[r2SCAN+rVV10] hexagonal AuSn(0001)/tetragonal Hf3Te2(001) interface: minimum interfacial distance = 2.80 Å
[DFT (r2SCAN)] orthorhombic Cu2BaGeS4 (I222): number of electrons in occupied 5p states per Ba atom = 6.0, Ba 5p-band center vs. VBM (occupied states) = -13.37 eV, number of electrons in occupied 3d states per Cu atom = 9.8, Cu 3d-band center vs. VBM (occupied states) = -2.09 eV, number of electrons in occupied 4s states per Ge atom = 1.2, Ge 4s-band center vs. VBM (occupied states) = -11.07 eV
[r2SCAN with HSE06's shift] amorphous Ge41S22Te20Se17 (remark: a learned potential made the glass; this method failed a lab check: Tauc gap, between like materials): computed Tauc gap = 0.980 eV
[r2SCAN+rVV10] Fm-3m NaF(100) on Pn-3m SiC2N4(100), fit 2: work of separation = 0.0502 J/m², minimum interfacial distance = 2.57 Å, interfacial dipole energy = 0.439 eV